First-principles data

Compound; Symmetry; Functional; Result
LuMg3; Pm-3m; rev-vdW-DF2; "volume of the conventional unit cell (4 atoms) 97.41 Å³; volume per atom 24.35 Å³"
Sr3WO6 (tristrontium tungstate); C2/m; SevenNet-l3i5 (machine-learned potential); "volume of the conventional unit cell 309.3 Å³; number of formula units Z 2; volume per atom 15.47 Å³"
MoPdGe; P-62m; PBE; volume of the conventional unit cell (9 atoms) 138.9 Å³
ZrAg; Pm-3m; r2SCAN; "volume of the conventional unit cell (2 atoms) 40.27 Å³; volume per atom 20.13 Å³"
SnTe2S6; P-3; r²SCAN+rVV10; volume of the conventional unit cell (Z = 1) 228.0 Å³
CaV2O6 (calcium metavanadate); Pbcn; r2SCAN; volume of the conventional unit cell (36 atoms) 405.7 Å³
PbSnSSe; R3m; r2SCAN; volume of the conventional unit cell (hexagonal axes, 12 atoms) 321.3 Å³
Zr2MoSi2; C2/m; HSE03; "volume of the conventional unit cell (20 atoms) 347.2 Å³; volume per atom 17.36 Å³"